| Formula | Symmetry | Method | Result |
|---|---|---|---|
| Al3B2N4P | I-4m2 | LAK | cell volume V (Z = 2) 197.9 Å³; volume per atom 9.897 Å³ |
| Pb9Si5Sn2 | R3m | PBEsol | cell volume V (hexagonal axes) 1312 Å³; number of atoms in the cell 48 |
| MgNb3S6 | R-3 | r2SCAN | cell volume V (hexagonal axes, Z = 3) 572.7 Å³ |
| LuO3 | Cmcm | r2SCAN+rVV10 | cell volume V 175.4 Å³; number of formula units Z 4 |